Simulation summary

According to GGA-PBEsol, Ba2PbS3 (P-3m1) (P3m1 order with 17% unlike pairs) has a mean atomic volume of 29.7 Å³ per atom.
At the r2SCAN meta-GGA level, Mg5Rh6Ge (Immm) shows a mean atomic volume of 14.4 Å³ per atom.
According to r2SCAN meta-GGA, La5Sn3C (P63/mcm) has a mean atomic volume of 30.6 Å³ per atom.
At the PET-MAD-S 1.6 (machine-learned potential) level, MoSi (P213) shows a mean atomic volume of 14.2 Å³ per atom.